Computed values

Formula, Symmetry, System, Theory, Remark, Result
Cu4MgZr3, No. 139, -, r2SCAN meta-GGA, -, ⟨q_Bader⟩(Mg) 1.55 e; ⟨q_Bader⟩(Zr) 1.30 e; ⟨q_Bader⟩(Cu) -1.36 e
Au4Mg3Mn, No. 123, -, r2SCAN meta-GGA, -, Drude plasma energy ħΩ_p 7.46 eV; square root of the mean-square Fermi velocity 11.0 ×10⁵ m/s; bulk resistivity × electron mean free path 10.4 ×10⁻¹⁶ Ω m²; minimum plasma frequency 7.29 eV; max. plasma freq. 7.55 eV; resistivity scaling figure of merit ρλ for the best axis 9.96 ×10⁻¹⁶ Ω m²
"melt-quenched amorphous Ge–Se–S (10 at.% Ge, 76 at.% Se and 14 at.% S)", -, -, r2SCAN+rVV10, a learned potential made the glass; its conductivities tend to be high, Cahill minimum lattice thermal conductivity at 300 K 0.24 W m-1 K-1; Cahill-Pohl minimum thermal conductivity at high temperature 0.24 W m-1 K-1; P-wave velocity V_P 2.05 km/s; transverse speed of sound 1.10 km/s
ordered In0.25Al0.75N, No. 8, "C dopant on a N site, site at 0.69 0 0.69, multiplicity 2, Wyckoff letter a", r2SCAN with HSE06 band edges, -, ZPL (e⁻ capture at q = 0) 2.26 eV; relaxation energy for electron capture in charge state 0 0.76 eV; average phonon energy for electron capture in charge state 0 72 meV; lower limit of the Huang-Rhys parameter for electron capture at q = 0 10.6; classical nonradiative multiphonon (NMP) barrier for electron capture in charge state 0 0.73 eV; PL band maximum ħω_max for radiative capture of a CBM electron in charge state 0 1.49 eV
Bi2O6Sr, No. 193, -, r2SCAN + SOC, -, Seebeck coefficient along a at zero doping and T = 900 K -870 uV/K; undoped thermopower at 900 K with ∇T along c -447 uV/K
BNb3Si, No. 63, -, r2SCAN meta-GGA, -, ratio of absorption cross-section to particle volume for a small sphere suspended in water at wavelengths of 400 to 700 nm 12 μm²/μm³; ratio of absorption cross-section to particle volume for a small sphere suspended in water at wavelengths of 700 to 1350 nm 4.6 μm²/μm³
Cu4RhZr5, No. 123, -, r2SCAN meta-GGA, -, ΔE_f -0.25 eV per atom
Ba2Rh, Fm-3m, -, optB88-vdW, -, frequency of the lowest Γ-point optical mode (negative values denote imaginary frequencies) 85.83 cm-1
ordered Zr0.25Ti0.75Si, No. 6, -, r2SCAN meta-GGA, -, bulk modulus 152 GPa
Bi2I2STe, No. 6, "nanosheet, 2L", PET-OMat-S+D3(BJ) (machine-learned potential), -, cleavage energy E_cl 0.25 J/m2
Mg6VO8, Fm-3m, -, HSE06 hybrid DFT, -, computed minimum direct energy gap 2.76 eV
Al2MnSc8, No. 71, -, r2SCAN meta-GGA, -, magnetic moment 0.18 Bohr magnetons per atom
Rb2KRhCl6, P-3m1, -, r2SCAN+rVV10, -, ΔE_hull 28 meV atom⁻¹; cohesive energy E_c 3.39 eV per atom; density 2.78 g/cm³
"melt-quenched amorphous Si-Al-O-N (cation ratio Si:Al = 76:24, N/(N+O) = 0.05)", -, -, r2SCAN+rVV10, a learned potential made the glass; this method failed its lab check; its conductivities tend to be low, Allen–Feldman κ at 100 K 0.451 W m-1 K-1; Allen–Feldman κ at 150 K 0.641 W m-1 K-1; Allen–Feldman κ at 200 K 0.776 W m-1 K-1; Allen–Feldman κ at 250 K 0.874 W m-1 K-1; Allen–Feldman κ at 400 K 1.05 W m-1 K-1; Allen–Feldman κ at 500 K 1.11 W m-1 K-1
Al3N4Y, No. 8, Ni at an interstitial site, HSE06 hybrid DFT, further charges may be stable, "lattice relaxation energy for hole capture by the 0 charge state 0.62 eV; mean phonon energy ħω for hole capture at q = 0 72 meV; lower bound to the Huang-Rhys S factor for hole capture at a centre in charge state 0 8.5; spectral width of the emission at T = 300 K (h⁺ capture, initial q = 0) 0.53 eV"
Au2CuAgIn8, I4/mmm, -, MACE-MPA-0 (machine-learned potential), -, ΔE_f -0.13 eV per atom
C10H11ClO4S, No. 4, -, r2SCAN+rVV10, -, nearest-neighbour C–H distance 1.08 Å; nearest-neighbour C–O distance 1.21 Å; nearest-neighbour spacing d(C–C) 1.38 Å; nearest-neighbour O–S distance 1.43 Å; nearest-neighbour C–Cl distance 1.77 Å
rutile O2Sn, -, "Sn vacancy diffusion, -4 charge state", RPA+ on HSE06's orbitals, "In 72 sites r2SCAN's value is 3.32 eV, so it may not be converged with the cell's size; r2SCAN's value in the smaller cell, where this and the later corrections are taken, differs from the larger cell's by 0.36 eV; not checked against measurements", migration energy for a next-nearest-neighbour jump of 3.73 Å 3.07 eV
Bi2FeO6, No. 147, -, r2SCAN+U, -, maximum magnetic moment on an individual atom 3.92 μB; saturation magnetization 0.00 T; FM stabilisation energy against the most favourable competing order -21 meV per magnetic atom
Ti3AlC, Pm-3m, -, r2SCAN meta-GGA, -, orbital-resolved DOS at E_F for Ti 3d (eV⁻¹ per Ti atom) 0.82; orbital-resolved DOS at E_F for Al 3p (eV⁻¹ per Al atom) 0.028; orbital-resolved DOS at E_F for C 2p (eV⁻¹ per C atom) 0.030
NaSbP2S6, P21, -, r2SCAN meta-GGA, -, principal component of the electric field gradient at the sodium site -0.46 ×10²¹ V/m²; quadrupole asymmetry parameter for sodium 0.20; size of the Na NMR quadrupolar coupling C_Q 1.15 MHz; highest NQR transition frequency for Na 0.581 MHz; principal component of the electric field gradient at the antimony site -18.2 ×10²¹ V/m²; quadrupole asymmetry parameter for antimony 0.10
Al2Co3Ir2Ti, No. 115, -, r2SCAN meta-GGA, -, Drude plasma energy ħΩ_p 3.32 eV; square root of the mean-square Fermi velocity 4.47 ×10⁵ m/s; bulk resistivity × electron mean free path 22.7 ×10⁻¹⁶ Ω m²; minimum plasma frequency 2.21 eV; max. plasma freq. 3.76 eV; resistivity scaling figure of merit ρλ for the best axis 18.8 ×10⁻¹⁶ Ω m²
AgPd14Sn, No. 123, -, r2SCAN meta-GGA, -, nearest-neighbour spacing d(Pd–Pd) 2.77 Å; nearest-neighbour Pd–Ag distance 2.79 Å; nearest-neighbour Pd–Sn distance 2.79 Å
BeTe2Zn, No. 122, -, r2SCAN+rVV10, -, bulk modulus 56 GPa
O6Sr2TaY, No. 14, Ni dopant on a Ta site, r2SCAN with HSE06 band edges, further charges may be stable, transition level ε(0/1-) measured from the VBM 1.17 eV; transition level ε(0/1-) measured down from the CBM 4.30 eV; transition level ε(1-/2-) measured from the VBM 2.96 eV; transition level ε(1-/2-) measured down from the CBM 2.52 eV
As4BeCdSi2, No. 82, -, HSE06 hybrid DFT, -, computed minimum direct energy gap 1.85 eV; computed band gap with SOC 1.71 eV
α-BeI2, Ibam, self-trapped electron, r2SCAN+rVV10, no self-trapped carrier was found, polaron stabilization energy 0.00 eV
Ba2O8Si3, No. 4, -, r2SCAN meta-GGA, signs depend on the cell's orientation, r22 Pockels coefficient -0.22 pm/V; r63 Pockels coefficient 0.14 pm/V; r43 Pockels coefficient 0.13 pm/V; r41 Pockels coefficient 0.11 pm/V; r12 Pockels coefficient 0.06 pm/V; r61 Pockels coefficient -0.01 pm/V
CoF6NaRh, No. 149, -, r2SCAN meta-GGA, -, magnetic moment 0.33 Bohr magnetons per atom
Ba2PPt8, No. 38, -, r2SCAN meta-GGA, -, volume per atom 19.4 Å^3/atom
Co8MnY3, No. 160, -, r2SCAN + SOC, -, magnetocrystalline anisotropy constant 0.38 MJ/m³; magnetocrystalline energy 0.047 meV per magnetic atom; anisotropy field 1.0 T; magnetic hardness parameter κ 0.73; theoretical (BH)_max 181 kJ/m³; spin magnetisation 0.95 T
InLaZn3, No. 67, -, r2SCAN meta-GGA, -, bulk modulus 73 GPa